Simulation summary

Q: What does a learned potential, harmonic, at constant volume, without any electrons' part, on a structure that the potential relaxed and DFT didn't give for Heusler MgPd2Sb?
A: The harmonic heat capacity at 298 K by a learned potential is 95.6 J/(mol K).

Task: estimate the r²SCAN result for IrMgP (#14).
Answer: formation energy relative to the convex hull 27 meV atom⁻¹, cohesive energy (E_coh) 4.76 eV/atom, DOS at the Fermi level 0.13 per eV per atom, bare Sommerfeld coefficient 0.90 mJ/(mol K²), density ρ 8.86 g/cc and spin-orbit-corrected formation energy per atom -0.669 eV/atom

Task: estimate the r²SCAN result for Ga2IrNi (#123).
Answer: formation energy relative to the convex hull 55 meV atom⁻¹, cohesive energy (E_coh) 4.75 eV/atom, DOS at the Fermi level 0.33 per eV per atom, bare Sommerfeld coefficient 3.12 mJ/(mol K²), density ρ 12.54 g/cc and spin-orbit-corrected formation energy per atom -0.368 eV/atom

Task: estimate the r²SCAN result for Cu2LaSbSn (#129).
Answer: formation energy relative to the convex hull 17 meV atom⁻¹, cohesive energy (E_coh) 4.10 eV/atom, DOS at the Fermi level 0.10 per eV per atom, bare Sommerfeld coefficient 1.20 mJ/(mol K²), density ρ 7.82 g/cc and spin-orbit-corrected formation energy per atom -0.595 eV/atom